r2SCAN meta-GGA predicts that La2Ni2Zn3Al (space group Cm) has a second-order elastic constant C46 of -0.3 GPa.

r2SCAN meta-GGA predicts that tetragonal AlGa₅Zr₄ (space group P4/m) has a second-order elastic constant C16 of -6.6 GPa.

r2SCAN meta-GGA predicts that Ba2NdNbO6 (space group Fm-3m) has a second-order elastic constant C11 of 289 GPa, a second-order elastic constant C12 of 67.0 GPa and a second-order elastic constant C44 of 44.0 GPa.

r2SCAN meta-GGA gives Ti4AlSn (space group C2/m) a second-order elastic constant C44 of 97.0 GPa, a second-order elastic constant C55 of 75.5 GPa, a second-order elastic constant C66 of 91.9 GPa, a second-order elastic constant C15 of -33.0 GPa, a second-order elastic constant C25 of -10.4 GPa and a second-order elastic constant C35 of 43.3 GPa.

r2SCAN meta-GGA predicts that orthorhombic Eu₂SmLiO₄ (space group Pnma) has a second-order elastic constant C44 of 63.8 GPa, a second-order elastic constant C55 of 51.7 GPa and a second-order elastic constant C66 of 59.6 GPa.

r2SCAN meta-GGA predicts that Ba6AgAu (space group R-3) has a second-order elastic constant C11 of 20.1 GPa, a second-order elastic constant C12 of 6.8 GPa, a second-order elastic constant C13 of 6.8 GPa, a second-order elastic constant C33 of 25.2 GPa, a second-order elastic constant C44 of 6.2 GPa and a second-order elastic constant C14 of -1.3 GPa.

r2SCAN meta-GGA gives tetragonal Ga₂Rh₃Ta (space group P4/mmm) a second-order elastic constant C11 of 387 GPa, a second-order elastic constant C12 of 141 GPa, a second-order elastic constant C13 of 171 GPa, a second-order elastic constant C33 of 354 GPa, a second-order elastic constant C44 of 118 GPa and a second-order elastic constant C66 of 83.2 GPa.

r2SCAN+rVV10 predicts that PtSO4 (space group Ibam) has a second-order elastic constant C11 of 187 GPa, a second-order elastic constant C12 of 16.2 GPa, a second-order elastic constant C13 of 141 GPa, a second-order elastic constant C22 of 40.4 GPa, a second-order elastic constant C23 of 17.3 GPa and a second-order elastic constant C33 of 252 GPa.